La4PtGa3 intermetallic [Pmm2] was studied in r²SCAN, where its resistivity times mean free path along worst axis equals 41.0 ×10⁻¹⁶ Ω m².

Within r²SCAN, BaCu2S3 (barium copper sulfide) [Immm] is found to have a resistivity times mean free path along worst axis of 40.1 ×10⁻¹⁶ Ω m².